DFT results

According to r²SCAN, tetragonal AgIr4Y5 in P4/mmm, tetragonal has an abs. cross section per particle volume (small sphere in water, 400–700 nm) of 26 μm²/μm³ and an abs. cross section per particle volume (small sphere in water, 700–1350 nm) of 4.1 μm²/μm³.
According to r²SCAN, monoclinic Pt3MgSi in Cm, monoclinic has an abs. cross section per particle volume (small sphere in water, 400–700 nm) of 18 μm²/μm³ and an abs. cross section per particle volume (small sphere in water, 700–1350 nm) of 4.3 μm²/μm³.
According to r²SCAN, tetragonal AgNiCaGe2 in I-4m2, tetragonal has an abs. cross section per particle volume (small sphere in water, 400–700 nm) of 19 μm²/μm³ and an abs. cross section per particle volume (small sphere in water, 700–1350 nm) of 9.8 μm²/μm³.
According to r²SCAN, tetragonal CuScY2 in P4mm, tetragonal has an abs. cross section per particle volume (small sphere in water, 400–700 nm) of 26 μm²/μm³ and an abs. cross section per particle volume (small sphere in water, 700–1350 nm) of 6.8 μm²/μm³.
According to r²SCAN, Y2Rh2CuSi3 in Amm2 has an abs. cross section per particle volume (small sphere in water, 400–700 nm) of 21 μm²/μm³ and an abs. cross section per particle volume (small sphere in water, 700–1350 nm) of 6.1 μm²/μm³.
At the r2SCAN+rVV10 level, orthorhombic Bi4Sn4Ba3 in Immm, orthorhombic shows an abs. cross section per particle volume (small sphere in water, 400–700 nm) of 14 μm²/μm³ and an abs. cross section per particle volume (small sphere in water, 700–1350 nm) of 5.1 μm²/μm³.
At the r²SCAN level, Sr3Au9In2 in Immm shows an abs. cross section per particle volume (small sphere in water, 400–700 nm) of 28 μm²/μm³ and an abs. cross section per particle volume (small sphere in water, 700–1350 nm) of 4.1 μm²/μm³.
According to r²SCAN, Hf8ON2 in C2/m has an abs. cross section per particle volume (small sphere in water, 400–700 nm) of 16 μm²/μm³ and an abs. cross section per particle volume (small sphere in water, 700–1350 nm) of 6.1 μm²/μm³.
According to r²SCAN, tetragonal Ga3MgBa2Ge4 in P-4m2, tetragonal has an abs. cross section per particle volume (small sphere in water, 400–700 nm) of 11 μm²/μm³ and an abs. cross section per particle volume (small sphere in water, 700–1350 nm) of 5.8 μm²/μm³.
According to r²SCAN, TiPd8Zn2 in Immm has an abs. cross section per particle volume (small sphere in water, 400–700 nm) of 12 μm²/μm³ and an abs. cross section per particle volume (small sphere in water, 700–1350 nm) of 4.0 μm²/μm³.
At the r²SCAN level, trigonal SnCu2Y2Ge in P3m1, trigonal shows an abs. cross section per particle volume (small sphere in water, 400–700 nm) of 14 μm²/μm³ and an abs. cross section per particle volume (small sphere in water, 700–1350 nm) of 2.5 μm²/μm³.
According to r²SCAN, tetragonal Mo2Nb in I4/mmm, tetragonal has an abs. cross section per particle volume (small sphere in water, 400–700 nm) of 9.8 μm²/μm³ and an abs. cross section per particle volume (small sphere in water, 700–1350 nm) of 3.8 μm²/μm³.